| Formula | Symmetry | Theory | Result |
|---|---|---|---|
| Co5Rh4 | I4/mmm | r2SCAN | unit cell volume (18 atoms) 225.2 Å³; volume per atom 12.51 Å³ |
| BaPdZnGa | Cm | PET-OMAD-S (machine-learned potential) | cell volume V 190.6 Å³; number of atoms in the cell 8 |
| Ag2SnGeBr6 | R3 | r2SCAN+rVV10 | unit cell volume (hexagonal axes) 909.0 Å³; number of formula units Z 3 |
| SrZnO2 | P4/mmm | r2SCAN | conventional cell volume 55.16 Å³; number of formula units Z 1 |
| GaAl2N2As | I-4m2 | PBE | unit cell volume (12 atoms) 174.9 Å³ |
| Mg2Zn2SSe3 | P-42_1m | HSE06 | volume of the conventional unit cell 379.3 Å³; number of formula units Z 2 |
| GaBiTe2 | R-3m | WC | cell volume V (hexagonal axes, 12 atoms) 363.5 Å³ |
| CoNi2Ga4 | I4/mmm | r2SCAN | conventional cell volume 184.7 Å³; number of atoms in the cell 14 |
| Hf4N | Cmce | PBEsol | unit cell volume (20 atoms) 358.7 Å³ |
| BaSeCl | Immm | PBEsol | unit-cell volume 388.7 Å³; number of atoms in the cell 12 |
| Ti2TaWSi4 | Pmm2 | PBEsol | unit-cell volume 118.0 Å³; number of formula units Z 1 |
| AlSb | I-4m2 | PBEsol | unit cell volume 90.98 Å³; number of formula units Z 2 |